formula, symmetry, method, result
Rb2MgThTe4, P2/m, r2SCAN+rVV10, mean Bader basin volume (Rb) 29.9 Å³; mean Bader basin volume (Mg) 7.4 Å³; mean Bader basin volume (Th) 24.0 Å³; mean Bader basin volume (Te) 51.2 Å³
La2PtZn2, #12, r2SCAN meta-GGA, mean Bader basin volume (La) 24.7 Å³; mean Bader basin volume (Pt) 28.5 Å³; mean Bader basin volume (Zn) 22.8 Å³
La10Al4Ge11, C2/m, r2SCAN meta-GGA, mean Bader basin volume (La) 24.0 Å³; mean Bader basin volume (Al) 19.3 Å³; mean Bader basin volume (Ge) 27.4 Å³
Zr2CuAg, P4mm, r2SCAN meta-GGA, mean Bader basin volume (Zr) 17.8 Å³; mean Bader basin volume (Cu) 17.0 Å³; mean Bader basin volume (Ag) 20.9 Å³